Simulation summary

Task: estimate the r2SCAN+rVV10 result for Co2PdTa4S12 (C2/m).
Answer: density of states at the Fermi level with spin-orbit coupling 0.03 per eV per atom

Q: What does r2SCAN+rVV10 give for trigonal intermetallic SrInBi (P3m1)?
A: The calculated electronic band gap is 0.28 eV.

Task: estimate the PET-OMat-S (machine-learned potential) result for monoclinic intermetallic Cu$_2$Ag$_5$ (C2/m).
Answer: ΔH$_f$ 0.08 eV/atom

Task: estimate the r2SCAN meta-GGA result for monoclinic CaYb(CN$_2$)Cl$_2$ (Cm).
Answer: electron effective mass 1.40 mₑ

Task: estimate the r2SCAN meta-GGA result for a (101)-oriented surface of monoclinic lead technetium oxide (Pb$_2$Tc$_3$O$_8$) (P2/m) (remark: may be polar).
Answer: γ$_{surf}$ 1.22 J/m²

Task: estimate the r2SCAN meta-GGA result for tetragonal intermetallic Co$_2$CuAl$_3$ (P4/mmm).
Answer: volume dependence of the magnetic moment, ∂ln m/∂ln V 3.19 and bulk modulus (K) 159 GPa

Q: What does r2SCAN+rVV10 with HSE06 band edges give for trigonal PtSe$_2$(0001) on a monoclinic HfO$_2$(10$\bar{1}$) substrate (remark: this method failed a lab check: a barrier's change between two metals on one substrate)?
A: The electron Schottky barrier is 3.34 eV and the hole Schottky barrier is 2.33 eV.

Task: estimate the r2SCAN meta-GGA result for orthorhombic gadolinium chromium nickel silicide (Gd$_2$CrNiSi$_4$) (Pmmn).
Answer: density 6.51 g/cm^3, energy above the lowest-energy combination of other phases 1 meV atom⁻¹, cohesive energy 5.07 eV/atom and D(E$_F$) 0.28 per eV per atom